Compound, Space group, Case, Method, Remark, Result, experiment
orthorhombic Cr₂NiRb₂Te₄, "Fmmm, orthorhombic", -, HSE06, -, calculated minimum direct energy gap 1.63 eV, -
monoclinic Tc₂NiO₈, "C2/m, monoclinic", -, HSE06, -, calculated minimum direct energy gap 4.00 eV, -
Rb3Cd7TlIn3Sb13, Cm, -, r2SCAN+rVV10, -, calculated minimum direct energy gap 0.63 eV, -
hexagonal Ni₃Cs₂S₄, "P6₃/mmc, hexagonal", -, HSE06, -, calculated minimum direct energy gap 2.73 eV; calculated electronic band gap Eg with SOC included 2.38 eV, -
monoclinic Ti₂O₃, "C2/c, monoclinic", -, r2SCAN+U, -, calculated minimum direct energy gap 0.88 eV, -
Pb7Bi4Se13, C2/m, on the r2SCAN+rVV10 structure, r2SCAN with spin-orbit coupling, -, calculated minimum direct energy gap 0.22 eV, band gap = 0.29 eV (monoclinic)
monoclinic Zr₂CrTl₂S₆, "C2/m, monoclinic", -, HSE06, -, calculated minimum direct energy gap 0.92 eV; calculated electronic band gap Eg with SOC included 0.91 eV, -
Ag2SnTeSe2, Cc, -, HSE06, -, calculated minimum direct energy gap 0.70 eV; calculated electronic band gap Eg with SOC included 0.59 eV, -
monoclinic ScErO₂Te, "P2₁/m, monoclinic", -, r²SCAN, 4f levels left out, calculated minimum direct energy gap 2.33 eV; calculated electronic band gap Eg with SOC included 1.58 eV; calculated direct band gap with SOC 2.25 eV, -
monoclinic Rh₂CoLi₂O₆, "C2/m, monoclinic", -, HSE06, -, calculated minimum direct energy gap 1.74 eV, -
monoclinic Ge₂P₂S₆, "Pc, monoclinic", -, r2SCAN+rVV10, -, calculated minimum direct energy gap 2.41 eV, -
tetragonal GaInCdGeN₄, "I4̄, tetragonal", -, r²SCAN, -, calculated minimum direct energy gap 0.95 eV, -
monoclinic Ge₃WN₆, "P2₁/m, monoclinic", -, r²SCAN, -, calculated minimum direct energy gap 1.99 eV, -
PmOCl, P4/nmm, -, HSE06, 4f levels left out, calculated minimum direct energy gap 6.13 eV, -
monoclinic Cu₂GeSe₂S, "Cc, monoclinic", -, HSE06, -, calculated minimum direct energy gap 0.65 eV, -
monoclinic C₁₀H₁₀O₆, "C2/c, monoclinic", -, HSE06, -, calculated minimum direct energy gap 3.02 eV; calculated electronic band gap Eg with SOC included 3.02 eV, -